Crystal  Symmetry  Case  Functional  Remark  Result
LaCoIn5  P4/mmm  -  r²SCAN  -  shear modulus G 37.3 GPa; E 93.8 GPa; negative ratio of transverse to axial strain 0.26; crystallographic density D_x 7.78 g cm⁻³; B 64.0 GPa; elastic anisotropy (universal index) 0.12
AlVMoO7  Pnma  -  r²SCAN  -  crystallographic density D_x 3.38 g cm⁻³; formation energy with respect to competing phases 1 meV/atom; atomisation energy per atom 5.92 eV/atom
Ti2AlN MAX phase  -  Ta-for-Al substitution, 1-in-8 replacement  GGA-PBEsol  -  D(E) averaged from about 0.4 eV below to about 0.4 eV above E_F 0.524 states/eV per atom
Cu2GaBSe4  I-4  holes  r2SCAN + SOC  -  Seebeck coefficient at 600 K and a carrier concentration of 1e+18 cm⁻³ 661 μV K⁻¹; Seebeck coefficient at 600 K and a carrier concentration of 1e+19 cm⁻³ 464 μV K⁻¹; Seebeck coefficient at 600 K and a carrier concentration of 1e+20 cm⁻³ 278 μV K⁻¹; Seebeck coefficient at 600 K and a carrier concentration of 1e+21 cm⁻³ 130 μV K⁻¹
TlSnPS4  Pna21  -  HSE  -  computed minimum direct band gap 2.22 eV; computed SOC-corrected band gap 2.08 eV; computed spin-orbit-corrected direct band-gap energy 2.08 eV
bixbyite In2O3  Ia-3  -1.2% biaxial strain in the (001) plane  r²SCAN  -  total (electronic + ionic) dielectric constant 10
Na4P2S6  C2/m  -  r²SCAN  -  shear modulus G 14.2 GPa; E 35.5 GPa; negative ratio of transverse to axial strain 0.25; crystallographic density D_x 2.11 g cm⁻³; B 23.2 GPa; elastic anisotropy (universal index) 0.50
LaNi2O3(NO2)  P2_1  -  r2SCAN+U  -  computed minimum direct band gap 0.90 eV
Cu2SnSeS2  Cmc2_1  -  r²SCAN  -  position of the reflectivity dip 490 nm; R_min at the reflectivity dip 23 %
Ti2CuAl3  Pm  -  r²SCAN  -  D(E) averaged from about 0.2 eV below to about 0.2 eV above E_F 0.503 states/eV per atom; intraband plasma frequency ω_p (isotropic average) 3.560 eV; (ρλ)_avg over directions 16.65 10⁻¹⁶ Ω m²
(001) AgVTeO5 surface  P2_1/c  terminated by 2 O, with V beneath, from the bulk band edges  HSE  -  valence band maximum below the vacuum level 7.6 eV
FePd (100) (P4/mmm)/Bi2Se3 (0001) (R-3m) interface  -  -  r2SCAN+rVV10  this method failed a lab check: work of separation  ideal work of separation (W_sep) 1.32 J m⁻²
V4Co5As5  I-4  -  r²SCAN  -  one-dimensional rms displacement of V atoms at 298 K 0.059 Å; one-dimensional rms displacement of Co atoms at 298 K 0.060 Å; one-dimensional rms displacement of As atoms at 298 K 0.063 Å
AgTi4  R-3m  -  HSE  -  D(E) averaged from about 0.2 eV below to about 0.2 eV above E_F 0.760 states/eV per atom
magnesium tetrachloroaluminate  C2/c  hole-type charge carriers  r2SCAN + SOC  The holes are so heavy that they may hop rather than move in bands, which the calculation assumes  Seebeck coefficient at 300 K and a carrier concentration of 1e+18 cm⁻³ 751 μV K⁻¹; Seebeck coefficient at 300 K and a carrier concentration of 1e+19 cm⁻³ 552 μV K⁻¹; Seebeck coefficient at 300 K and a carrier concentration of 1e+20 cm⁻³ 354 μV K⁻¹; Seebeck coefficient at 300 K and a carrier concentration of 1e+21 cm⁻³ 158 μV K⁻¹
Zn(H2SO4)2(HSO4)2  P2_1/c  -  r2SCAN+rVV10  -  V_zz(Zn) 1.61 ×10²¹ V/m²; asymmetry parameter of the electric field gradient at Zn 0.64; Zn quadrupolar coupling magnitude 4.74 MHz; highest-frequency Zn NQR line 1.33 MHz